Calculated properties

| compound | symmetry | system | functional | remark | result |
|---|---|---|---|---|---|
| AuMgO2 | Cmmm, #65 | - | DFT-r2SCAN | - | Im ε_inter at ħω = 0.5 eV 6.0; Im ε_inter at ħω = 0.75 eV 4.3; Im ε_inter at ħω = 1 eV 3.2; Im ε_inter at ħω = 1.25 eV 1.6; Im ε_inter at ħω = 1.5 eV 0.99; Im ε_inter at ħω = 2 eV 0.61 |
| Pb6Se7Sn2Te | Pm, #6 | neutral Se vacancy defect (site 1 of 7), 32-atom cell, from the pure elements | DFT-HSE06 | doubtful: it includes the strain energy of another functional's geometry | energy of formation 2.5 eV |
| NH4NaMnP2O7·3H2O | Cc, #9 | - | r²SCAN+U and HSE06 | - | static dielectric constant 7 |
| Ba2PtSr2 | P4/mmm, #123 | - | DFT-r2SCAN | - | R at λ = 450 nm 24 %; R at λ = 550 nm 58 %; R at λ = 633 nm 66 %; R at λ = 650 nm 65 % |
| CaF4Pb | P4/mmm, #123 | - | HSE12 | - | calculated band-gap energy 6.2 eV |
| As4Te3 | R-3m | - | r²SCAN+rVV10 | - | plasma frequency ω_p 1.59 eV; rms electron group velocity at E_F 7.04 ×10⁵ m/s; ρ_0 × λ 144 ×10⁻¹⁶ Ω m²; smallest principal plasma frequency 0.98 eV; largest principal value of ω_p 1.82 eV; ρλ product along the best axis 112 ×10⁻¹⁶ Ω m² |
| Ge3Mo4V (101) | I4/mcm, #140 | 8.7 Å film | DFT-r2SCAN | - | E_surf 1.9 J/m^2 |
| AgBa3S6U | R-3c, #167 | - | DFT-HSE06 | - | calculated band-gap energy 2.4 eV |
| AuHfZn2 | F-43m, #216 | - | DFT-r2SCAN | - | density of electronic states at ε_F 0.30 per eV per atom |
| TlAuCl3 | C2/m | - | r²SCAN+rVV10 | - | calculated density 6.20 g cm⁻³ |
| CaCsPSe4 | P2_1/m, #11 | - | DFT-HSE06 | - | calculated band-gap energy 2.6 eV |
| HfN2Ti3Zr4 | Fmmm, #69 | - | DFT-HSE06 | - | lowest optical phonon frequency at Γ (imaginary shown as negative) 88.24 cm^-1 |